Task: estimate the r2SCAN+rVV10 result for orthorhombic TiB(210) with a cubic Pt(100) overlayer, fit 2.
Answer: interfacial work of separation 5.62 J/m^2, minimum atom–atom distance between film and substrate 2.08 Å and V_CPD 1.49 eV

Q: What does DFT-LDA give for the Fe-Pt-Ni compound FePt2Ni [P4/mmm] (-0.75% (001) biaxial strain)?
A: The density of states N(E) averaged over approximately EF ± 0.2 eV is 0.972 states/eV per atom, the Fermi-surface average of vF is 2.964 10⁵ m/s, the spin polarisation of the electronic states near the Fermi level is -55.62 % and the maximum spin magnetic moment on a single atom is 3.040 Bohr magnetons.

Task: estimate the r2SCAN+rVV10 result for Pu3K3GeS8 [R-3m].
Answer: n-type DOS effective mass 19 m_0, conduction-band effective DOS at 300 K 2.2e+21 cm⁻³, energy of the next same-spin conduction band above the lowest conduction band 0.00 eV, energy distance to the bottom of the conduction band of opposite spin 1.75 eV, effective mass of a hole (m*h) 3.9 m_0 and hole DOS effective mass 11 m_0

Q: What does r2SCAN meta-GGA give for the calcium tantalum boride CaTa2B6 [Immm]?
A: The cell volume per atom is 11 Å^3/atom.

Q: What does r2SCAN meta-GGA give for MgTiPt2Sb2 [I-42d]?
A: The computed electronic band gap is 0.8 eV.

Task: estimate the PET-OMAD-S (machine-learned potential) result for Ca6S5Te [C2/m].
Answer: softest optical mode frequency at q = 0 (negative if unstable) 97.53 cm⁻¹

Task: estimate the HSE06 hybrid DFT result for Bi16SnO40S7 [P1].
Answer: ΔHf -1.2 eV per atom

Q: What does r2SCAN+rVV10 give for the indium niobium telluride InNb4Te8 [Imm2]?
A: The saturation magnetic polarisation Js is 0.032 T.